{"formula": "CaCo₂SbN", "sg": "No. 63", "xc": "r²SCAN", "principal component of the electric field gradient at the nitrogen site [×10²¹ V/m²]": -2.53, "asymmetry parameter of the electric field gradient at N": 0.84, "modulus of the nitrogen nuclear quadrupole coupling e²Qq/h [MHz]": 1.25, "highest nuclear quadrupole resonance frequency of nitrogen [MHz]": 1.20}
{"formula": "La₂Pd₄Al₃Sn", "sg": "No. 115", "xc": "r²SCAN", "principal component of the electric field gradient at the lanthanum site [×10²¹ V/m²]": 4.97, "asymmetry parameter of the electric field gradient at La": 0.35, "modulus of the lanthanum nuclear quadrupole coupling e²Qq/h [MHz]": 24.8, "highest nuclear quadrupole resonance frequency of lanthanum [MHz]": 5.24, "principal component of the electric field gradient at the tin site [×10²¹ V/m²]": -8.31, "asymmetry parameter of the electric field gradient at Sn": 0.00}
{"formula": "EuHg₅", "sg": "No. 65", "xc": "r²SCAN", "principal component of the electric field gradient at the europium site [×10²¹ V/m²]": -2.72, "asymmetry parameter of the electric field gradient at Eu": 0.57, "modulus of the europium nuclear quadrupole coupling e²Qq/h [MHz]": 59.4, "highest nuclear quadrupole resonance frequency of europium [MHz]": 16.9}
{"formula": "Cu8O8(NO3)", "sg": "Fmm2", "xc": "r²SCAN", "principal component of the electric field gradient at the nitrogen site [×10²¹ V/m²]": -1.67, "asymmetry parameter of the electric field gradient at N": 0.25, "modulus of the nitrogen nuclear quadrupole coupling e²Qq/h [MHz]": 0.827, "highest nuclear quadrupole resonance frequency of nitrogen [MHz]": 0.673}